Q: What does r²SCAN+D4 give for rhombohedral antimony triselenide?
A: The cell volume V (hexagonal axes) is 410.7 Å³ and the number of formula units Z is 3.

Q: What does r2SCAN give for rhombohedral Ca3CoGaO6 (R-3c, no. 167)?
A: The cell volume V (hexagonal axes) is 735.9 Å³ and the number of formula units Z is 6.

Q: What does r²SCAN+D4 give for L10 iron platinum?
A: The cell volume V is 27.60 Å³ and the number of formula units Z is 1.

Q: What does BEEF-vdW give for orthorhombic CaRh2Y (Cmmm, no. 65)?
A: The cell volume V (8 atoms) is 164.6 Å³.

Q: What does PBE give for rhombohedral ordered Li0.5Na0.5Cl0.5Br0.5 (R3m, no. 160)?
A: The cell volume V (hexagonal axes) is 264.7 Å³ and the number of atoms in the cell is 12.

Task: estimate the r2SCAN result for tetragonal Co2GeLaSi (I4mm, no. 107).
Answer: cell volume V (10 atoms) 165.1 Å³

Task: estimate the r²SCAN+SOC result for NbPt3Al2 (P4/mmm).
Answer: cell volume V 89.35 Å³, number of formula units Z 1 and volume per atom 14.89 Å³

Q: What does r2SCAN give for Zr2Ir2Zn (P4/mbm) (remark: doubtful)?
A: The cell volume V (10 atoms) is 183.0 Å³.

Q: What does r²SCAN+rVV10 give for rhombohedral Cr3Te8Ti (R-3m, no. 166)?
A: The cell volume V (hexagonal axes, Z = 3) is 971.3 Å³.

Q: What does r²SCAN+rVV10 give for cubic FeNb6Pt (Pm-3, no. 200)?
A: The cell volume V is 134.9 Å³ and the number of atoms in the cell is 8.

Task: estimate the LAK result for orthorhombic Si2TaV (Pmmm, no. 47).
Answer: cell volume V 58.15 Å³ and number of atoms in the cell 4

Q: What does r²SCAN+rVV10 give for PtHg7As16 (P-1)?
A: The cell volume V (24 atoms) is 549.6 Å³.

Q: What does HSE06 give for cubic thorium(IV) nitride (I-43d, no. 220)?
A: The cell volume V (Z = 4) is 439.6 Å³.

Task: estimate the r2SCAN result for cubic Co4Fe3Si (Im-3m, no. 229).
Answer: cell volume V 180.0 Å³, number of atoms in the cell 16 and volume per atom 11.25 Å³

Q: What does r2SCAN give for orthorhombic CuIO2Sr (Cmcm, no. 63)?
A: The cell volume V (Z = 4) is 424.8 Å³.

Task: estimate the MACE-MPA-0 (machine-learned potential) result for triclinic AlGaNa2SSe3 (P1, no. 1).
Answer: cell volume V 207.2 Å³ and number of formula units Z 1

Task: estimate the rev-vdW-DF2 result for rhombohedral As3Sn4 (R-3m, no. 166).
Answer: cell volume V (hexagonal axes, 21 atoms) 538.9 Å³ and volume per atom 25.66 Å³

Task: estimate the HSE06 result for rhombohedral BiO12Sc6Y (R-3, no. 148).
Answer: cell volume V (hexagonal axes) 776.5 Å³ and number of atoms in the cell 60

Q: What does LDA give for trigonal cadmium germanium nitride (P3m1, no. 156)?
A: The cell volume V is 52.95 Å³, the number of formula units Z is 1 and the volume per atom is 13.24 Å³.

Task: estimate the SevenNet-0 (machine-learned potential) result for monoclinic CuMgO8W2 (P2, no. 3).
Answer: cell volume V 137.1 Å³ and number of formula units Z 1

Q: What does r²SCANh+SOC give for MgHgZn2S4 (Cm)?
A: The cell volume V is 347.5 Å³ and the number of formula units Z is 2.

Q: What does PET-OMat-S (machine-learned potential) give for Heusler MnNi2Sn?
A: The cell volume V is 220.7 Å³, the number of atoms in the cell is 16 and the volume per atom is 13.79 Å³.

Task: estimate the optB88-vdW result for tetragonal As3Bi4Hf4Sb (I4mm, no. 107).
Answer: cell volume V 614.0 Å³, number of formula units Z 2 and volume per atom 25.58 Å³

Q: What does HSE06 give for tetragonal AsKNa2O4 (I-42m, no. 121)?
A: The cell volume V is 244.2 Å³, the number of atoms in the cell is 16 and the volume per atom is 15.26 Å³.